Computed values

monoclinic GaB5Sb2As4 (space group No. 8) by MACE-MPA-0 (machine-learned potential) → unit cell volume 403.1 Å³, number of atoms in the cell 24
Y2HfNbO7 (space group Cm) by PBE → unit cell volume 608.9 Å³, number of formula units Z 4
K2CuFeF6 (space group Fm-3m) by r2SCAN+U → unit cell volume (40 atoms) 551.6 Å³
orthorhombic SrLaIr2Ge4 (space group No. 38) by PBEsol → volume of the unit cell 329.8 Å³, number of formula units Z 2, volume per atom 20.62 Å³
ZnAl (space group Fd-3m) by PET-OMat-S (machine-learned potential) → unit cell volume 264.7 Å³, number of formula units Z 8
rhombohedral WTe2 (space group No. 160) by r2SCAN+rVV10 → volume of the conventional unit cell (hexagonal axes) 234.4 Å³, number of atoms in the cell 9, volume per atom 26.05 Å³
B20 CoSi by PBEsol → cell volume (8 atoms) 84.39 Å³
monoclinic LaAuS3 (space group No. 11) by optB88-vdW → volume of the conventional unit cell 251.4 Å³, number of formula units Z 2
tetragonal CdHg4S2Se3 (space group No. 119) by Stillinger-Weber (force field) → volume of the conventional unit cell 536.8 Å³, number of formula units Z 2, volume per atom 26.84 Å³
rock salt SnP by PBEsol → unit cell volume (8 atoms) 167.3 Å³
monoclinic Ba5Sr3Au4 (space group No. 8) by PBEsol → unit cell volume (24 atoms) 1069 Å³
monoclinic Mn4Al5Cr3O16 (space group No. 10) by r2SCAN+U → unit cell volume 285.3 Å³, number of atoms in the cell 28
monoclinic Li2AgBiO4 (space group No. 10) by r²SCAN → unit cell volume 115.8 Å³, number of atoms in the cell 8
hexagonal Na2Zn2AsP (space group No. 187) by r2SCAN+rVV10 → unit cell volume 122.2 Å³, number of formula units Z 1
cubic WMnFeGa (space group No. 216) by N12 → volume of the conventional unit cell (Z = 4) 195.7 Å³
monoclinic MgGaScSe2Te2 (space group No. 5) by r2SCAN+rVV10 → cell volume V (14 atoms) 425.0 Å³
tetragonal Tl2MgSe2 (space group No. 115) by r2SCAN+rVV10 → unit cell volume 139.8 Å³, number of formula units Z 1
trigonal NiAl2 (space group No. 164) by PBE → cell volume V (Z = 1) 41.65 Å³
rhombohedral In3Al2P3As2 (space group No. 160) by BLYP → cell volume (hexagonal axes) 796.0 Å³, number of formula units Z 3
rhombohedral BaSrTe2 (space group No. 166) by HSE06 → unit-cell volume (hexagonal axes) 486.3 Å³, number of atoms in the cell 12
ZnAl6SiN8 (space group Pm) by PBEsol → cell volume V 166.9 Å³, number of atoms in the cell 16
monoclinic Ca2CdI6 (space group No. 12) by HSE06+D3(BJ) → unit-cell volume 662.0 Å³, number of formula units Z 2
FePd2Pt (space group P4/mmm) by HSE06 → unit cell volume (4 atoms) 58.17 Å³
InGaAlBP4 (space group Cm) by PBEsol → unit cell volume (16 atoms) 303.7 Å³